NaBe4Sb3 (R-3m) by MS1 → conventional cell volume (hexagonal axes) 489.4 Å³, number of atoms in the cell 24
hexagonal Ti₆AgSb₂ (P6̄2m, #189) by PET-OMAD-S (machine-learned potential) → conventional cell volume (Z = 1) 160.8 Å³
Y2IrPd (Fm-3m) by r2SCAN → conventional cell volume 328.8 Å³, number of formula units Z 4
monoclinic C₂GeSi₅ (Cm, #8) by PBE → conventional cell volume 247.7 Å³, number of formula units Z 2
orthorhombic Sr₃As₄ (Fdd2, #43) by HSE06 → conventional cell volume 1610 Å³, number of atoms in the cell 56, volume per atom 28.75 Å³
trigonal Zr₃C₂ (P3̄m1, #164) by PBEsol → conventional cell volume 76.42 Å³, number of formula units Z 1
tetragonal RuCu₂ (I4/mmm, #139) by PBE → conventional cell volume (6 atoms) 76.30 Å³
Li2AgSn (F-43m) by PET-MAD-S 1.6 (machine-learned potential) → conventional cell volume (Z = 4) 279.6 Å³
Sr2SeH2 (I4/mmm) by PBEsol → conventional cell volume (10 atoms) 195.8 Å³, volume per atom 19.58 Å³
Hf3As4 (I-43d) by HSE06 → conventional cell volume 531.2 Å³, number of formula units Z 4
trigonal Ga₄Se₃S (P3m1, #156) by rev-vdW-DF2 → conventional cell volume 385.8 Å³, number of formula units Z 2, volume per atom 24.11 Å³
orthorhombic Na₂GeClBr₃ (Immm, #71) by rev-vdW-DF2 → conventional cell volume 433.5 Å³, number of formula units Z 2, volume per atom 30.97 Å³
tetragonal Ni₅SiS₂ (I4/mmm, #139) by r²SCAN+rVV10 → conventional cell volume (16 atoms) 208.5 Å³, volume per atom 13.03 Å³
monoclinic Li₃CdGeP₃ (Cc, #9) by r2SCAN → conventional cell volume (Z = 4) 593.0 Å³
tetragonal LiBr (P4₂/mnm, #136) by r2SCAN → conventional cell volume 208.1 Å³, number of atoms in the cell 8
hexagonal BN (P6₃/mmc, #194) by rVV10 → conventional cell volume (4 atoms) 36.67 Å³
tetragonal BiIn₃Te₂ (I4/mmm, #139) by r²SCAN+rVV10 → conventional cell volume 357.5 Å³, number of formula units Z 2
hexagonal TaNiGa (P6̄m2, #187) by PBEsol → conventional cell volume 41.84 Å³, number of formula units Z 1
monoclinic ordered Sb₂Te₁.₂₅S₁.₇₅ (Pm, #6) by PET-OMat-S+D3(BJ) (machine-learned potential) → conventional cell volume 550.6 Å³, number of atoms in the cell 20
tetragonal Cu₃VO₄ (I4̄2m, #121) by PBEsol → conventional cell volume 182.2 Å³, number of atoms in the cell 16
monoclinic GaZr₄C₂S₄ (P2/m, #10) by r2SCAN → conventional cell volume (Z = 1) 188.0 Å³, volume per atom 17.09 Å³
tetragonal Co₅AlIn₂ (I4/mmm, #139) by MACE-MPA-0 (machine-learned potential) → conventional cell volume (16 atoms) 214.4 Å³
ZnScAlSe3Te (P1) by PBEsol → conventional cell volume (7 atoms) 186.9 Å³
trigonal PbTiMoO₆ (P3, #143) by r2SCAN → conventional cell volume (9 atoms) 124.9 Å³
cubic HfPdZn₂ (F4̄3m, #216) by TM → conventional cell volume (16 atoms) 247.7 Å³, volume per atom 15.48 Å³
monoclinic AuRhTe₄ (P2/m, #10) by r²SCAN+rVV10 → conventional cell volume (6 atoms) 158.0 Å³
PuScSn6 (P4/mmm) by r2SCAN → conventional cell volume (Z = 1) 199.7 Å³
tetragonal MgGa₂SiAs₄ (I4̄2m, #121) by MACE-MPA-0 (machine-learned potential) → conventional cell volume 382.7 Å³, number of formula units Z 2
orthorhombic Na₂Li₂CrO₄ (Cmcm, #63) by PBE+U → conventional cell volume 428.0 Å³, number of formula units Z 4
tetragonal NbMo₄Si₃ (I4/mcm, #140) by r2SCAN → conventional cell volume 465.0 Å³, number of formula units Z 4
tetragonal KRuO₄ (I4₁/a, #88) by HSE06 → conventional cell volume 424.3 Å³, number of atoms in the cell 24
monoclinic BaAsBS₄ (C2/m, #12) by HSE06 → conventional cell volume 728.0 Å³, number of formula units Z 4